Task: estimate the r²SCAN+rVV10 result for La4As2PSe (P2/m).
Answer: states at the Fermi level per eV per atom of its element (La 5d) 0.38, states at the Fermi level per eV per atom of its element (La 4f) 0.055, states at the Fermi level per eV per atom of its element (As 4s) 0.001, states at the Fermi level per eV per atom of its element (As 4p) 0.063, states at the Fermi level per eV per atom of its element (P 3p) 0.064 and states at the Fermi level per eV per atom of its element (Se 4p) 0.039

Q: What does DFT-r2SCAN give for orthorhombic Nb1 Nd3 O7 (Pnma)?
A: The nearest neighbours (Nb–O) is 1.92 Å and the nearest neighbours (Nd–O) is 2.33 Å.

Q: What does DFT-r2SCAN give for LaBiO4 (P21/c)?
A: The isochoric specific heat at 298 K is 0.298 J/(g K).

Task: estimate the r²SCAN+rVV10 result for KSn2I8 (C2/m).
Answer: nearest neighbours (Sn–I) 2.76 Å and nearest neighbours (K–I) 3.52 Å

Q: What does r²SCAN+rVV10 give for Fm-3m NbN(100) on I-42m Cu2ZnSiTe4(001) (remark: this method failed a lab check: work of separation)?
A: The work of separation is 0.88 J/m².

Task: estimate the DFT-r2SCAN result for tetragonal Mn1 Nb1 Rh6 (P4/mmm).
Answer: resistivity times mean free path along worst axis 11.3 ×10⁻¹⁶ Ω m²

Q: What does r²SCAN+rVV10 give for tetragonal Al3 As6 Ba2 K2 Li3 (P-4m2)?
A: The density is 4.07 g/cm³, the energy above competing phases is 26 meV/atom and the cohesive energy is 3.49 eV/atom.

Q: What does r²SCAN with HSE06's shift give for melt-quenched amorphous GeTeSeS (atomic ratio Ge:Te:Se:S = 18:27:29:26) (remark: a learned potential made the glass)?
A: The refractive index at 1550 nm is 2.889.

Q: What does DFT-r2SCAN give for CuCd2GaTe4 (I-42m)?
A: The refractive indices for light polarised (across c) is 3.086 and the refractive indices for light polarised (along c) is 3.054.

Task: estimate the r²SCAN + spin-orbit coupling result for cubic ordered Mg0.5Zn0.5Co2S4 (F-43m).
Answer: r2SCAN gap with the coupling 1.05 eV

Task: estimate the DFT-r2SCAN result for LaBiO3 (Pnma) (at 300 K).
Answer: frequency below which heat is carried (50%) 49 cm-1 and frequency below which heat is carried (90%) 183 cm-1

Task: estimate the DFT-r2SCAN result for La2Pt2O5 (P42/m).
Answer: formation energy -2.38 eV/atom